Within r2SCAN + spin-orbit coupling, 1T-SnSe2 (P-3m1) (remark: The undoped crystal's own electrons and holes change the coefficient by 10 μV/K or more up to 10¹⁸ per cm³ at 600 K and up to 10¹⁹ at 900 K, and the second set's often at heavier doping and lower temperature too. Those values, of which some even have their sign reversed, hang on the gap, and on giving electrons and holes the same relaxation time. r2SCAN usually makes a gap too narrow. HSE06 gives these bands a gap of 1.21 eV) is found to have a undoped conductivity over relaxation time (600 K) of 0.0055 ×10¹⁸ per Ω m s and a undoped conductivity over relaxation time (900 K) of 0.16 ×10¹⁸ per Ω m s.

Within r2SCAN+rVV10, Cs3KTe2 (P-4m2) is found to have a mean Bader charge (Cs) of 0.73 e, a mean Bader charge (K) of 0.80 e and a mean Bader charge (Te) of -1.49 e.

Within HSE06 + spin-orbit coupling, chromium dinitride (P-6m2) is found to have a undoped Seebeck coefficient (300 K) of 146 μV/K, a undoped Seebeck coefficient (600 K) of 82 μV/K and a undoped Seebeck coefficient (900 K) of 61 μV/K.

Within HSE06+D3, Li2Mo2O5(SeO3)2 (Pmn21) is found to have a calculated least direct gap of 3.84 eV.

Within HSE06 + spin-orbit coupling, Ca2Pd2Ge (Fdd2) is found to have a undoped Seebeck coefficient (c, 300 K) of -101 μV/K, a undoped Seebeck coefficient (c, 600 K) of -116 μV/K and a undoped Seebeck coefficient (c, 900 K) of -94 μV/K.

MgBeSn2P4 (I-4) was studied in hybrid DFT (HSE06), where its calculated least direct gap equals 1.94 eV, its calculated band gap with spin-orbit coupling equals 1.84 eV and its calculated least direct gap with spin-orbit coupling equals 1.91 eV.

C16H15N3O (P2_1) was studied in r2SCAN+rVV10, where its volume equals 9.0 Å³/atom.

CaLaMg4As4 (C2/m) was studied in PET-MAD-S 1.6 (machine-learned potential), where its transverse speed of sound in a polycrystal equals 3.016 km/s and its elastic Debye temperature equals 345.4 K.

The (211) surface of LaPt4Ge12 (Im-3) (Ge termination above Ge and LaPt2 and, on the other side, Ge termination above Ge and Ge) was studied in DFT (r2SCAN), where its mean surface energy equals 1.20 J/m² and its mean tensile surface stress averaged over directions equals 0.4 N/m.

Within r2SCAN+rVV10, zirconium(IV) selenide (P-6m2) is found to have an energy above hull of 92 meV/atom, a cohesive energy of 5.27 eV/atom and a density of 5.33 g/cm³. In experiments on ZrSe2 (P-3m1), the cohesive energy is 5.09 eV per atom (heats of formation). In experiments on ZrSe2 (hexagonal, P-3m1), the density is 5.48 g/cm³.

Within DFT (r2SCAN), Rb5(HF2)F4·2H2O (Pccn) is found to have an electron density of states mass of 0.52 m_e, an effective density of conduction states at 300 K of 9.3e+18 per cm³, a distance to the next conduction band of 0.70 eV, a hole mass of 44 m_e, a hole density of states mass of 17 m_e and an effective density of valence states at 300 K of 1.7e+21 per cm³.

Within DFT (r2SCAN), Mg2IrZn (Pmmn) is found to have a reflectance (450 nm) of 57 %, a reflectance (550 nm) of 61 %, a reflectance (633 nm) of 61 % and a reflectance (650 nm) of 61 %.

HfSnS3 (Pnma) was studied in HSE06+D3, where its calculated band gap equals 1.40 eV.

Y3Mg3NiPt2 (P-62m) was studied in DFT (r2SCAN), where its states at the Fermi level equals 0.85 per eV per atom.

Holes in LaAs2P (Pm) was studied in r2SCAN + spin-orbit coupling (remark: The undoped crystal's own electrons and holes change the coefficient by 10 μV/K or more up to 10¹⁹ per cm³ at 300 K, up to 10²⁰ at 600 K and up to 10²¹ at 900 K, and the second set's often at heavier doping and lower temperature too. Those values, of which some even have their sign reversed, hang on the overlap, and on giving electrons and holes the same relaxation time. r2SCAN can close a real gap. HSE06 gives these bands no gap), where its Seebeck coefficient at 600 K (doping 1e+18 per cm³) equals -28 μV/K, its Seebeck coefficient at 600 K (doping 1e+19 per cm³) equals -10 μV/K, its Seebeck coefficient at 600 K (doping 1e+20 per cm³) equals 135 μV/K and its Seebeck coefficient at 600 K (doping 1e+21 per cm³) equals 133 μV/K.

Within DFT (r2SCAN), MgZrWO6 (P4_2nm) is found to have a mean on site force constant (Mg) of 144 N/m, a mean on site force constant (Zr) of 323 N/m, a mean on site force constant (W) of 592 N/m and a mean on site force constant (O) of 228 N/m.

Within DFT (r2SCAN), Zr2GaAl5 (Pbam) is found to have a states at the Fermi level of 0.44 per eV per atom.

Within r2SCAN with HSE06 band edges, Ge vacancy in BaCu6Ge2S8 (Pbcm) (site 4c at 0.01 0.25 0, in the growth that favours it most) is found to have a formation energy with Fermi level at valence band top (charge -3) of 5.90 eV and a formation energy with Fermi level at valence band top (charge -4) of 7.93 eV.

antifluorite dimagnesium germanide was studied in hybrid DFT (HSE06), where its formation energy equals -0.32 eV/atom. As measured, Mg2Ge (Fm-3m) has a formation enthalpy of -115.2 kJ/mol (cubic, 298 K).

TiWN (Imma) was studied in r2SCAN+SOC, where its volume equals 12.0 Å³/atom.

Within DFT (r2SCAN), Tl3ScCr2Se6 (C2/m) is found to have an electrons per atom (filled shells, Se 4p) of 4.7 and a band centre from the Fermi level (filled shells, Se 4p) of -3.10 eV.

Within DFT-PBEsol, In3AlP2As2 (P3m1) (-4.5% uniaxial strain along [1-100]) is found to have a volume of 24.9 Å³/atom.

Sc on Ba's site in Ba3Sc4O9 (R-3m) (site 6c at 0 0 0.42) was studied in r2SCAN with HSE06 band edges, where its zero phonon line (hole capture at charge 0) equals 4.00 eV, its relaxation energy (hole capture at charge 0) equals 1.32 eV, its mean phonon energy (hole capture at charge 0) equals 36 meV, its classical barrier to nonradiative capture (hole capture at charge 0) equals 1.35 eV, its emission peak if radiative (hole capture at charge 0) equals 2.67 eV and its emission width at 300 K (hole capture at charge 0) equals 0.66 eV.

Within DFT (r2SCAN), Li2CdSiS2Se2 (Fmm2) is found to have a median energy of the optical transitions of 6.721 eV.

Within DFT (r2SCAN), TiGeO4 (Cmmm) is found to have a static dielectric constant of 56.1.

Pd5Ga2 (Pnma) was studied in DFT (r2SCAN), where its interband ε2 (3 eV) equals 11 and its interband ε2 (5 eV) equals 6.2.

MnAl6Si2 (P-62m) was studied in DFT (r2SCAN), where its formation energy equals 0.03 eV/atom.

Within r2SCAN+U shifted to the HSE06 gap, BaUCl6 (R-3) is found to have a refractive index at long wavelengths of 1.70, an electronic permittivity of 2.90, a refractive index at 589 nm of 1.73, a birefringence at long wavelengths of 0.003, a birefringence at 589 nm of 0.003 and a Abbe number of 35.

Ga3AlSb4 (Pmm2) was studied in DFT (r2SCAN) (remark: without LO-TO splitting), where its highest zone-center phonon equals 322 cm-1.

Within DFT (r2SCAN), Ruddlesden–Popper Sr3Ti2O7 (I4/mmm) is found to have a bulk modulus of 154 GPa.

Within DFT (r2SCAN), the (100) surface of Mn2Al3 (P4132) (ending in half a plane of Al over Mn and, on the other side, ending in half a plane of Al over Al) is found to have a mean surface energy of 1.60 J/m² and a mean tensile surface stress averaged over directions of 1.2 N/m.

amorphous Si63Al17Ca10Ge10 oxide was studied in r2SCAN+rVV10 (remark: a learned potential made the glass), where its mean Born charge (Al) equals 2.68 e, its mean Born charge (Ca) equals 2.33 e, its mean Born charge (Ge) equals 3.21 e, its mean Born charge (O) equals -1.66 e and its mean Born charge (Si) equals 3.17 e.